Calculated properties

Q: What does optB88-vdW give for NaMgP [P4/nmm, #129]?
A: The cell volume V (Z = 2) is 129.1 Å³ and the volume per atom is 21.52 Å³.